Computed values

| crystal | symmetry | case | theory | remark | result |
|---|---|---|---|---|---|
| CdInSbTe | Pmn2₁, no. 31 | - | r²SCAN+rVV10 | - | B_0 44 GPa |
| La5GaSn2 | I4/mcm | - | r2SCAN | - | net spin moment 0.3 Bohr magnetons per atom |
| Fr₅NaI₆ | C2/m, no. 12 | - | r²SCAN+rVV10 | - | ΔE_hull 78 meV/atom; calculated density 4.83 g/cm3; ΔH_f (incl. SOC) -1.610 eV per atom |
| CuCrSnS4 | Imma | - | r2SCAN | - | F_vib including zero-point energy at 50 K 41 meV/atom; F_vib including zero-point energy at 100 K 39 meV/atom; F_vib including zero-point energy at 200 K 25 meV/atom; F_vib including zero-point energy at 298 K 2 meV/atom; F_vib including zero-point energy at 600 K -112 meV/atom; F_vib including zero-point energy at 1000 K -321 meV/atom |
| Cu₈Zn₂Si | C2/m, no. 12 | - | r2SCAN | - | real relative permittivity (n² − k²) at 633 nm -14; absorptive part ε_2 of the complex permittivity for 633 nm light 5.9 |
| TiNi2Si6 | Immm | -2% biaxial strain in the (010) plane | MACE-MPA-0 (machine-learned potential) | - | cell volume per atom 14 Å^3/atom |
| Li₂PoO₃ | Cmme, no. 67 | - | r²SCAN+rVV10 | - | electron mass parallel to the b-axis 0.70 m₀; electron effective mass m_e* along the c direction 1.1 m₀; electron effective mass m_e* along the a direction 3.0 m₀ |
| La₃HfSb₅ | P6₃/mcm, no. 193 | - | r²SCAN+rVV10 | without LO-TO splitting | highest-frequency Γ mode without LO–TO splitting 172 1/cm |